Simulation summary

CaOsO3 (Pnma) was studied in r²SCAN, where its elastic tensor component C44 equals 48.8 GPa, its elastic tensor component C55 equals 126 GPa and its elastic tensor component C66 equals 75.5 GPa.
Within r2SCAN+U, Ni2TiO4 (Fd-3m) is found to have a spontaneous magnetization of 0.64 T.
Within r²SCAN, tetragonal In6Ca (P4/nbm) is found to have a zz component of the Ca electric-field-gradient tensor in its principal axis system of -0.69 ×10²¹ V/m², an EFG asymmetry (Ca) of 0.00, a modulus of the calcium nuclear quadrupole coupling e²Qq/h of 0.685 MHz and a highest Ca NQR frequency of 0.147 MHz.
Within r²SCAN, monoclinic AgCa2Ge2 (C2/m) is found to have an interband ε2 at 0.5 eV of 10, an interband ε2 at 0.75 eV of 9.4, an interband ε2 at 1 eV of 7.7, an interband ε2 at 1.25 eV of 9.7, an interband ε2 at 1.5 eV of 12 and an interband ε2 at 2 eV of 12.
Within r²SCAN, monoclinic TiMn2Se4 (Cm) (temp. 300 K) is found to have a cutoff frequency for 50% of the phonon heat transport of 48 cm^-1 and a cutoff frequency for 90% of the phonon heat transport of 113 cm^-1.
Within r2SCAN with HSE06 band edges, the point defect Li_Ca in orthorhombic Al4CaS7 (Pmn21) is found to have an emission linewidth at 300 K for electron capture by the 0 charge state of 0.46 eV.
Within r2SCAN+rVV10, monoclinic PuY2Rb3Se6 (C2/m) is found to have an energy offset ΔE to the next same-spin valence band of 0.04 eV and an energy distance to the opposite-spin VBM of 0.96 eV.
monoclinic La4AsP2Se (P2/m) was studied in r2SCAN+rVV10, where its shear modulus equals 45.7 GPa, its Young's modulus (Y) equals 115 GPa, its negative ratio of transverse to axial strain equals 0.25, its ρ equals 5.69 g/cc, its bulk modulus B equals 76.9 GPa and its elastic anisotropy index Aᵁ equals 0.99.
Neutral vanadium on the Ti site (6-fold site) in rhombohedral VTi3Te6 (R-3) (30-atom supercell) was studied in PBEsol+DMFT, where its maximum long-time d-shell magnetic moment in the paramagnetic phase equals 2.747 μ_B and its highest instantaneous on-site magnetic moment of the d electrons equals 3.026 μ_B.
Within r2SCAN+rVV10, gamma-BaAlF5 (P21) is found to have a ρ of 4.69 g/cc, an energy above the convex hull of competing phases of 10 meV atom⁻¹ and an energy of cohesion of 5.59 eV per atom. Experiment gives BaAlF5 (α, orthorhombic, P212121) a density of 4.53 g/cm³ (powder).
The point defect Bi_i in monoclinic Bi6ZnO15P2 (C2) was studied in r2SCAN with HSE06 band edges (remark: further charges may be stable), where its zero-phonon line energy E_ZPL for capture of a hole by the defect with charge +2 equals 2.34 eV, its dFC (hole capture, initial charge state +2) equals 1.43 eV, its avg. phonon energy (h⁺ capture at q = +2) equals 34 meV, its classical barrier height Eb for nonradiative h⁺ capture at q = +2 equals 0.15 eV, its luminescence band maximum for radiative capture of a hole by the defect with charge +2 equals 0.91 eV and its emission bandwidth at 300 K for hole capture by a center of charge +2 equals 0.68 eV.
The point defect Tm_i in rhombohedral TmCsS2 (R-3m) was studied in HSE06 (remark: 4f levels left out), where its (3+/2+) level relative to the valence band maximum equals 2.14 eV, its (3+/2+) level's depth below the conduction band minimum equals 0.86 eV, its (2+/1+) level relative to the valence band maximum equals 2.39 eV and its (2+/1+) level's depth below the conduction band minimum equals 0.61 eV.
Within r²SCAN, Ca2Rh3CuSn4 (P-4m2) is found to have an absorption cross section per particle volume (C_abs/V) for a small sphere immersed in water, 400 to 700 nm of 31 μm²/μm³ and an absorption cross section per particle volume (C_abs/V) for a small sphere immersed in water, 700 to 1350 nm of 5.0 μm²/μm³.
trigonal AgAlSe2O8 (P-3) was studied in r²SCAN, where its mean Bader charge on silver atoms equals 0.78 e, its mean Bader charge on aluminum atoms equals 2.62 e, its mean Bader charge on selenium atoms equals 3.03 e and its mean Bader charge on oxygen atoms equals -1.18 e.
B11 TiAu (P4/nmm) was studied in LDA, where its calculated energy gap equals 0.00 eV.
Within HSE06, rhombohedral TcLi8O6 (R-3) is found to have a calculated energy gap of 3.51 eV.
Within PET-OMat-S (machine-learned potential), the (010) surface of PuCoC2 (Amm2) (9.0 Å film) is found to have a surface formation energy of 2.19 J/m^2.
the interface between TiSb and 6H-SiC(0001) was studied in r2SCAN with HSE06 band edges (remark: this method failed its lab check), where its n-type SBH equals 0.62 eV and its p-type SBH equals 2.29 eV.
cubic CuTl2AsCl6 (Fm-3m) was studied in r2SCAN shifted to the HSE06 gap, where its absorption coefficient at 589 nm from direct transitions equals 0.00 per μm and its ideal PCE at 0.5 μm absorber thickness (direct transitions only) equals 3.9 %.
Within r²SCAN, trigonal In3Au3Pd2 (P31m) is found to have a density of states within about 0.4 eV of the Fermi energy of 0.227 states/eV per atom.
orthorhombic SnGa8Zn2 (Cmmm) was studied in r²SCAN, where its Sn 5s PDOS per atom integrated over occupied states equals 1.5, its occupied Sn 5s band center relative to the Fermi level equals -6.18 eV, its Sn 5p PDOS per atom integrated over occupied states equals 2.0 and its occupied Sn 5p band center relative to the Fermi level equals -3.64 eV.
Within r²SCAN, orthorhombic MgCaSiO4 (Pnma) is found to have a non-SOC r2SCAN band gap of 5.68 eV.
Within r2SCAN+rVV10 with HSE06 band edges, Mg on Al's site in Ga7AlSb8 (F-43m) (in the growth that favours it most) is found to have a formation energy ΔEf with the Fermi level at the center of the bandgap of 0.37 eV.
Within HSE06, corrected for spin-orbit coupling, post-perovskite PtCaO3 is found to have a calculated energy gap of 3.22 eV.